Simulation summary

When Mg3TiNi4 [P4/mmm, no. 123] is calculated with r²SCAN, the E_above_hull is 86 meV/atom, the energy of cohesion is 3.75 eV atom⁻¹, the DOS at the Fermi level is 0.62 per eV per atom, the γ_band is 11.68 mJ/(mol K²) and the ρ_calc is 5.36 g/cc.
We ran r²SCAN on Ti2Rh2Au [P4/mbm, no. 127] and found that its E_above_hull is 57 meV/atom, its energy of cohesion is 5.41 eV atom⁻¹, its DOS at the Fermi level is 0.66 per eV per atom, its γ_band is 7.75 mJ/(mol K²), its ρ_calc is 10.64 g/cc and its formation energy E_f calculated with spin–orbit coupling (SOC) is -0.686 eV atom⁻¹.
We ran r²SCAN on Au4GeBi [F-43m, no. 216] and found that its E_above_hull is 171 meV/atom, its energy of cohesion is 3.14 eV atom⁻¹, its DOS at the Fermi level is 0.39 per eV per atom, its γ_band is 5.52 mJ/(mol K²), its ρ_calc is 14.38 g/cc and its formation energy E_f calculated with spin–orbit coupling (SOC) is 0.189 eV atom⁻¹.
We ran r²SCAN on Yb3Re2O10 [C2/m, no. 12] and found that its E_above_hull is 61 meV/atom, its energy of cohesion is 5.89 eV atom⁻¹, its DOS at the Fermi level is 0.94 per eV per atom, its γ_band is 33.3 mJ/(mol K²), its ρ_calc is 9.68 g/cc and its formation energy E_f calculated with spin–orbit coupling (SOC) is -2.588 eV atom⁻¹.
We ran r²SCAN on YbPuGe2O7 [C2] and found that its E_above_hull is 42 meV/atom, its energy of cohesion is 5.63 eV atom⁻¹, its DOS at the Fermi level is 0.78 per eV per atom, its γ_band is 20.1 mJ/(mol K²), its ρ_calc is 7.10 g/cc and its formation energy E_f calculated with spin–orbit coupling (SOC) is -2.644 eV atom⁻¹.
We ran r²SCAN on Pd5Pt6Bi [Immm] and found that its E_above_hull is 53 meV/atom, its energy of cohesion is 4.79 eV atom⁻¹, its DOS at the Fermi level is 1.35 per eV per atom, its γ_band is 38.2 mJ/(mol K²), its ρ_calc is 16.72 g/cc and its formation energy E_f calculated with spin–orbit coupling (SOC) is -0.016 eV atom⁻¹.
We ran r²SCAN on ordered LaGa1.5Al1.5 [Pm, no. 6] and found that its E_above_hull is 47 meV/atom, its energy of cohesion is 3.97 eV atom⁻¹, its DOS at the Fermi level is 0.30 per eV per atom, its γ_band is 2.80 mJ/(mol K²) and its ρ_calc is 5.36 g/cc.
We ran r²SCAN on Pd2Ag2Ga7 [C2/m, no. 12] and found that its E_above_hull is 85 meV/atom, its energy of cohesion is 3.25 eV atom⁻¹, its DOS at the Fermi level is 0.27 per eV per atom, its γ_band is 7.0 mJ/(mol K²) and its ρ_calc is 8.39 g/cc.
We ran r²SCAN on Ca2MnNi4As3 [P-4m2, no. 115] and found that its E_above_hull is 57 meV/atom, its energy of cohesion is 4.12 eV atom⁻¹, its DOS at the Fermi level is 0.54 per eV per atom, its γ_band is 12.8 mJ/(mol K²) and its ρ_calc is 6.19 g/cc.
When Y3Rh9In3Si2 [P-62m, no. 189] is calculated with r²SCAN, the E_above_hull is 0.0 meV/atom, the energy of cohesion is 5.45 eV atom⁻¹, the DOS at the Fermi level is 0.45 per eV per atom, the γ_band is 17.9 mJ/(mol K²) and the ρ_calc is 9.21 g/cc.
When La4In5Ge2 [P2/m, no. 10] is calculated with r²SCAN, the E_above_hull is 68 meV/atom, the energy of cohesion is 3.92 eV atom⁻¹, the DOS at the Fermi level is 0.56 per eV per atom, the γ_band is 14.4 mJ/(mol K²) and the ρ_calc is 6.73 g/cc.
We ran r²SCAN on Y4GaSiN [Cmcm, no. 63] and found that its E_above_hull is 78 meV/atom, its energy of cohesion is 5.12 eV atom⁻¹, its DOS at the Fermi level is 0.12 per eV per atom, its γ_band is 2.03 mJ/(mol K²) and its ρ_calc is 4.82 g/cc.
When epsilon-iron carbide (Fe3C) is calculated with r²SCAN, the E_above_hull is 149 meV/atom, the energy of cohesion is 5.25 eV atom⁻¹, the DOS at the Fermi level is 0.57 per eV per atom, the γ_band is 5.36 mJ/(mol K²) and the ρ_calc is 7.33 g/cc. Experiment gives Fe3C (Pnma) a Sommerfeld coefficient of 6.24 mJ/(mol K²). Experiment gives Fe3C (cohenite, Pnma) a density of 7.68 g/cm³ (300 K).
We ran r²SCAN on Mg14ZrAl [Amm2, no. 38] and found that its E_above_hull is 68 meV/atom, its energy of cohesion is 2.08 eV atom⁻¹, its DOS at the Fermi level is 0.46 per eV per atom, its γ_band is 17.4 mJ/(mol K²) and its ρ_calc is 2.17 g/cc.
When Sc5Ni2Ir [I4/mcm, no. 140] is calculated with r²SCAN, the E_above_hull is 17 meV/atom, the energy of cohesion is 5.14 eV atom⁻¹, the DOS at the Fermi level is 0.93 per eV per atom, the γ_band is 17.60 mJ/(mol K²), the ρ_calc is 6.00 g/cc and the formation energy E_f calculated with spin–orbit coupling (SOC) is -0.567 eV atom⁻¹.
When Pa2PuS6 [C2/m, no. 12] is calculated with r²SCAN+rVV10, the E_above_hull is 134 meV/atom, the energy of cohesion is 5.81 eV atom⁻¹, the DOS at the Fermi level is 0.68 per eV per atom, the γ_band is 14.49 mJ/(mol K²), the ρ_calc is 5.97 g/cc and the formation energy E_f calculated with spin–orbit coupling (SOC) is -1.830 eV atom⁻¹.